crystal; space group; method; remark; result
Ni(NO3)3; Ima2; r²SCAN+U; without LO-TO splitting; maximum zone-center phonon frequency (no LO-TO splitting) 1500 cm^-1
Hf3Ru2Pd; P4/mmm; PET-OMAD-S (machine-learned potential); -; bulk modulus B 176 GPa
BaPt4As6; C2/c; r2SCAN; -; bulk modulus B 124 GPa
Rb2InP; Amm2; r²SCAN+rVV10; -; "effective mass of holes in the c direction 0.46 mₑ; b-axis hole effective mass 1.1 mₑ; effective hole mass parallel to a 3.0 mₑ"
Te2Se; Cmcm; r²SCAN+rVV10; -; theoretical density 5.61 g/cm^3
BaCa2Zn; P4/mmm; HSE06; -; mean atomic volume 39 A^3/atom
Sm2PdAs2; P63/mmc; phonons alone in r²SCAN, at 300 K; -; r2SCAN electron mean free path at 300 K 6.9 nm
Mg3ZnS2Se2; R3m; r²SCAN+D3(BJ); -; "wavenumber of the lowest-lying optical phonon at the Brillouin zone centre (negative if imaginary) 41.81 cm^-1; mean electronic dielectric constant ε∞ 4.426; isotropically averaged refractive index n(λ → ∞) 2.104; birefringence (ne − no) -0.024"